1. A15 PdV3 (space group Pm-3n, no. 223): DFT (LDA) unit cell volume (Z = 2) 104.5 Å³, volume per atom 13.07 Å³
2. KGeTe3 (space group P-1, no. 2): DFT (r2SCAN) cell volume 371.3 Å³, number of formula units Z 2
3. diantimony tritelluride (Sb2Te3) (space group C2/m, no. 12): r2SCAN+D4 volume of the unit cell (20 atoms) 672.6 Å³, volume per atom 33.63 Å³
4. PtCeSi (space group P63/mmc, no. 194): SevenNet-0 (machine-learned potential) cell volume 124.2 Å³, number of atoms in the cell 6
5. Mo2ZrSe8 (space group P-3m1, no. 164): DFT (LDA) cell volume V (Z = 1) 286.7 Å³
6. MgLi (space group Fd-3m, no. 227): DFT (r2SCAN) volume of the unit cell (32 atoms) 677.4 Å³
7. zinc-blende gallium mononitride (space group F-43m, no. 216): DFT (r2SCAN) volume of the unit cell (8 atoms) 91.50 Å³
8. AlRu3Ti2 (space group P4/mmm, no. 123): MS-B86bl volume of the conventional unit cell 84.64 Å³, number of formula units Z 1, volume per atom 14.11 Å³
9. Zr4GeC2S (space group P-6m2, no. 187): rev-vdW-DF2 cell volume V (8 atoms) 127.6 Å³, volume per atom 15.94 Å³
10. AgScCs2F6 (space group Fm-3m, no. 225): hybrid DFT (HSE06) unit cell volume 746.3 Å³, number of atoms in the cell 40
11. B7P2AsSb4 (space group R3m, no. 160): DFT (r2SCAN) cell volume V (hexagonal axes, Z = 3) 657.6 Å³
12. Rb2Cs7OTe (space group Cmcm, no. 63): DFT (r2SCAN) unit cell volume (44 atoms) 3503 Å³
13. Bi2BaAs2 (space group R-3m, no. 166): r2SCAN+rVV10 cell volume V (hexagonal axes) 473.9 Å³, number of formula units Z 3
14. WAl2O6 (space group P312, no. 149): r2SCAN+rVV10 conventional cell volume (Z = 1) 85.23 Å³
15. PbKRb2F8 (space group P2/m, no. 10): DFT (r2SCAN) volume of the unit cell 235.1 Å³, number of atoms in the cell 12, volume per atom 19.59 Å³
16. ScAlZrSe5 (space group P-1): r2SCAN+rVV10 conventional cell volume 793.6 Å³, number of formula units Z 4
17. KCsS (space group Pnma, no. 62): r2SCAN+rVV10 unit cell volume (12 atoms) 407.8 Å³
18. Bi6AgCo (space group R-3, no. 148): BEEF-vdW unit cell volume (hexagonal axes, Z = 3) 706.5 Å³
19. SnNi6Sb (space group P-6m2, no. 187): SevenNet-l3i5 (machine-learned potential) volume of the unit cell (8 atoms) 102.8 Å³
20. Ni2VGa (space group Fm-3m): hybrid DFT (HSE06) conventional cell volume (16 atoms) 198.1 Å³, volume per atom 12.38 Å³
21. GaCuO (space group C2/m, no. 12): DFT (r2SCAN) cell volume 1786 Å³, number of atoms in the cell 156
22. ordered W0.4Mo0.6N (space group P-6m2, no. 187): PET-MAD-S 1.6 (machine-learned potential) conventional cell volume (10 atoms) 101.1 Å³
23. Hf2CrN3 (space group Immm): hybrid DFT (HSE06) unit cell volume 131.6 Å³, number of formula units Z 2
24. Nb3AlC2 (space group P63/mmc): PET-OMat-S (machine-learned potential) unit cell volume (Z = 2) 164.5 Å³
25. Sn3Sb2 (space group P-3m1): DFT-PBEsol unit cell volume (5 atoms) 149.2 Å³
26. AlCa3As3 (space group Pnma, no. 62): DFT (r2SCAN) unit cell volume 688.5 Å³, number of atoms in the cell 28, volume per atom 24.59 Å³
27. SnAuCu (space group I4/mmm, no. 139): SevenNet-l3i5 (machine-learned potential) unit cell volume 226.6 Å³, number of atoms in the cell 12, volume per atom 18.88 Å³
28. Bi2Na2Se3S (space group Imm2, no. 44): DFT (LDA) unit cell volume 390.0 Å³, number of formula units Z 2
29. ordered Hf0.25Zr0.25Ti0.5Si (space group Pmmm, no. 47): DFT (r2SCAN) unit cell volume (8 atoms) 129.3 Å³, volume per atom 16.16 Å³
30. CrTiAs2 (space group Pmma, no. 51): DFT (r2SCAN) conventional cell volume (8 atoms) 138.8 Å³
31. Pd4AuCuSn2 (space group Amm2): DFT (LDA) conventional cell volume 248.7 Å³, number of atoms in the cell 16, volume per atom 15.54 Å³
32. Mn8Si (space group I4/mmm, no. 139): DFT-PBEsol unit cell volume 188.8 Å³, number of formula units Z 2